{"formula": "Nb3SbTe3Se2", "sg": "Cm, #8", "xc": "rev-vdW-DF2", "volume of the unit cell [Å³]": 440.1, "number of formula units Z": 2}
{"formula": "MgCdZn2O4", "sg": "I-42m, #121", "xc": "r2SCAN", "volume of the unit cell [Å³]": 204.3, "number of formula units Z": 2, "volume per atom [Å³]": 12.77}
{"formula": "TlHgBr3", "sg": "Pnma, #62", "xc": "r2SCAN+rVV10", "volume of the unit cell [Å³]": 611.4, "number of atoms in the cell": 20}
{"formula": "Pt4GeSi", "sg": "P4/mmm", "xc": "HSE06", "volume of the unit cell [Å³]": 95.61, "number of formula units Z": 1}
{"formula": "SrIrIn4", "sg": "Pmma, #51", "xc": "LDA", "volume of the unit cell (12 atoms) [Å³]": 274.5, "volume per atom [Å³]": 22.87}
{"formula": "FePt8", "sg": "I4/mmm, #139", "xc": "r2SCAN", "volume of the unit cell [Å³]": 270.4, "number of formula units Z": 2, "volume per atom [Å³]": 15.02}
{"formula": "La3Pd4Ag2", "sg": "C2/m", "xc": "r2SCAN", "volume of the unit cell [Å³]": 409.3, "number of formula units Z": 2}
{"formula": "Cu3VO6", "sg": "Cmc2_1, #36", "xc": "r2SCAN+U", "volume of the unit cell [Å³]": 501.6, "number of formula units Z": 4, "volume per atom [Å³]": 12.54}
{"formula": "Mg2ZnCl6", "sg": "C2/m, #12", "xc": "MACE-MPA-0+D3(BJ) (machine-learned potential)", "volume of the unit cell [Å³]": 389.1, "number of atoms in the cell": 18}
{"formula": "Zr2Au", "sg": "I4/mcm, #140", "xc": "r2SCAN", "volume of the unit cell [Å³]": 254.5, "number of atoms in the cell": 12}
{"formula": "Ni6Cd2HgPb3", "sg": "P-6m2, #187", "xc": "PET-OMat-S (machine-learned potential)", "volume of the unit cell [Å³]": 218.1, "number of atoms in the cell": 12}
{"formula": "Cr2B3", "sg": "Cmcm, #63", "xc": "SevenNet-l3i5 (machine-learned potential)", "volume of the unit cell [Å³]": 157.3, "number of atoms in the cell": 20}
{"formula": "MgAuZn4", "sg": "F-43m", "xc": "r2SCAN", "volume of the unit cell (Z = 4) [Å³]": 364.8}
{"formula": "Ti2TaAlC2", "sg": "P6_3mc, #186", "xc": "r2SCAN+SOC", "volume of the unit cell (Z = 2) [Å³]": 153.5}
{"formula": "CoAl2O4", "sg": "Fd-3m", "xc": "SevenNet-l3i5 (machine-learned potential)", "remark": "not the ground state", "volume of the unit cell [Å³]": 547.2, "number of atoms in the cell": 56}
{"formula": "TiNbCu2", "sg": "P4/mmm, #123", "xc": "PET-OMAD-S (machine-learned potential)", "volume of the unit cell (4 atoms) [Å³]": 56.08}
{"formula": "CdHg6Se3Te4", "sg": "R3m", "xc": "r2SCAN", "volume of the unit cell (hexagonal axes) [Å³]": 1384, "number of formula units Z": 3, "volume per atom [Å³]": 32.94}
{"formula": "K2TaNb3O11", "sg": "P1, #1", "xc": "r2SCAN", "volume of the unit cell (Z = 1) [Å³]": 213.9, "volume per atom [Å³]": 12.58}
{"formula": "Ba5Ga5Sn", "sg": "P-6m2, #187", "xc": "PBEsol", "volume of the unit cell (Z = 1) [Å³]": 332.1}
{"formula": "B2AsBi", "sg": "P-4m2, #115", "xc": "PBEsol", "volume of the unit cell [Å³]": 66.73, "number of atoms in the cell": 4}
{"formula": "rock-salt LiF", "xc": "LDA", "volume of the unit cell [Å³]": 60.84, "number of formula units Z": 4}
{"formula": "Er2Au5F21", "sg": "P-1", "xc": "r2SCAN", "volume of the unit cell (Z = 2) [Å³]": 821.5}
{"formula": "Si3GeC2O4", "sg": "C2, #5", "xc": "MACE-MPA-0+D3(BJ) (machine-learned potential)", "volume of the unit cell [Å³]": 243.8, "number of formula units Z": 2}
{"formula": "Th3As4", "sg": "I-43d", "xc": "r2SCAN", "volume of the unit cell [Å³]": 705.9, "number of atoms in the cell": 28}